Simulation summary

[r²SCAN] monoclinic La₄Pb₅ [C2/m, monoclinic]: total spin moment per formula unit = 0.00 μB
[r²SCAN] triclinic Al₂Si₃O₈F₂ [P1, triclinic]: net moment = 0.00 μB/formula unit
[r²SCAN] tetragonal NaBaInSb₂ [I4̄m2, tetragonal]: total spin moment = 0.00 μB per formula unit
[r²SCAN] tetragonal K₂SrBr₃Cl [P4̄, tetragonal]: magnetic moment = 0.00 μB/formula unit
[HSE06+D3] GdC2 [I4/mmm] (remark: in its own antiferromagnetic order): total magnetic moment = 0.00 μB/formula unit
[r²SCAN] tetragonal KLa(CO₃)₂ [I4̄2d, tetragonal]: magnetic moment = 0.00 μB/formula unit
[RPBE] monoclinic Sr₂RuNbO₆ [C2/m, monoclinic] (remark: another spin order may be lower): total magnetic moment = 0.96 μB/formula unit
[optPBE-vdW] rhombohedral RuTlF₆ [R3̄m, rhombohedral] (remark: other calculations of this phase find no net moment): total spin moment = 3.00 μB per formula unit
[r2SCAN+U+rVV10] Rb2CuHgCl6 [I4/mmm]: total spin moment per formula unit = 0.00 μB
[GGA-PBEsol] RaMnTeO6 [P312] (remark: another spin order may be lower): total magnetic moment = 3.00 μB/formula unit
[r²SCAN] orthorhombic La₂ZrO₅ [Pnma, orthorhombic]: total spin moment = 0.00 μB per formula unit
[r²SCAN] FeCo2Ga [Fm-3m]: total magnetic moment = 5.14 μB per formula unit
[r²SCAN] rhombohedral RhPd₇ [R3̄m, rhombohedral]: net magnetic moment = 4.3 μB per formula unit
[r2SCAN+D4] monoclinic YCuS₂ [P2₁/c, monoclinic]: net magnetisation = 0.00 μB per formula unit
[r²SCAN] rhombohedral Sc₅Se₄S [R3̄m, rhombohedral]: magnetic moment = 0.00 μB per formula unit
[r²SCAN] monoclinic Ni₂Ge₃O₈ [C2/m, monoclinic] (remark: other calculations of this phase find no net moment): net moment = 4.00 μB/formula unit
[optPBE-vdW] orthorhombic BaSr₂RhO₅ [Immm, orthorhombic]: net magnetic moment = 0.00 μB per formula unit
[HSE] orthorhombic Hf₂CoN₂ [Fmmm, orthorhombic] (remark: another spin order may be lower): net magnetic moment = 0.80 μB/formula unit
[GGA-PBEsol] U4Sb4Bi3As [I-42m] (remark: another spin order may be lower): magnetic moment = 7.30 μB per formula unit
[TASK] hexagonal CoMo₂Ru₃ [P6̄m2, hexagonal] (remark: another spin order may be lower): net magnetic moment = 2.32 μB/formula unit
[HSE03] monoclinic Bi₂RuFeO₆ [C2/m, monoclinic] (remark: another spin order may be lower): net magnetisation per formula unit = 6.0 Bohr magnetons
[r²SCAN] tetragonal ThMnGe [P4/nmm, tetragonal]: net moment = 0.00 μB/formula unit
[r2SCAN+rVV10] monoclinic Al₄SiO₈ [C2/m, monoclinic]: magnetic moment = 0.00 μB/formula unit
[r²SCAN] monoclinic Bi₅Rh₂O₁₂ [C2/m, monoclinic]: net magnetic moment = 0.00 μB per formula unit
[r²SCAN] tetragonal CuAlAs₄ [P4₁, tetragonal]: net moment = 0.00 μB/formula unit
[r²SCAN] hexagonal Sc₃CoAl₃Si₂ [P6̄2m, hexagonal]: total spin moment = 0.00 μB/formula unit
[r²SCAN] trigonal Ir₅Pt₆Cu₄ [P3m1, trigonal]: net magnetisation = 0.00 μB per formula unit
[HSE] cubic PuGe₃ [Pm3̄m, cubic] (remark: not the ground state): net magnetisation per formula unit = 0.00 Bohr magnetons
[r2SCAN+rVV10] monoclinic Bi₂VTe₅ [Pm, monoclinic]: total spin moment per formula unit = 0.00 μB
[r2SCAN+rVV10] Zn2BiSb3 [P212121]: magnetic moment per formula unit = 0.00 μB
[revTPSS] tetragonal ZnAl₄ [I4/m, tetragonal]: net moment = 0.00 μB/formula unit
[r²SCAN] tetragonal BaPdIn₂Ge [I4mm, tetragonal]: net moment = 0.00 μB/formula unit